Simulation summary

Crystal  Symmetry  Method  Absorption cross section per unit volume of a small sphere in water from 400 to 700 nm [μm²/μm³]  Absorption cross section per unit volume of a small sphere in water from 700 to 1350 nm [μm²/μm³]
Au2AgAl  P4/mmm  DFT (r2SCAN)  14  2.5
Ca2Ni3RhSi4  P-4m2  DFT (r2SCAN)  24  5.3
AgSn5  Cmmm  DFT (r2SCAN)  5.9  1.6
LaNi3Ga2  P6/mmm  DFT (r2SCAN)  19  4.9
V2BC  Cmcm  DFT (r2SCAN)  14  4.5
CeNi2Ge2  I4/mmm  DFT (r2SCAN)  19  7.0
Ca2Sc2Sb2P  I4/mmm  r2SCAN+rVV10  11  5.0
SrTa2Nb2O6  P4/mmm  DFT (r2SCAN)  16  6.9
Au6In  R-3  DFT (r2SCAN)  28  1.5
Zn4Ga4Al3  P-1  DFT (r2SCAN)  4.2  1.4
LaAu5  F-43m  DFT (r2SCAN)  19  5.4
Pt5GaBi  P4/mmm  DFT (r2SCAN)  12  2.8
CeGdAs  I4/mmm  DFT (r2SCAN)  15  6.5
MgPdGa  Pnma  DFT (r2SCAN)  23  3.8
CaSc6Se8  Fm-3m  DFT (r2SCAN)  6.4  26
NiRh5Ga6  C2/m  DFT (r2SCAN)  17  6.9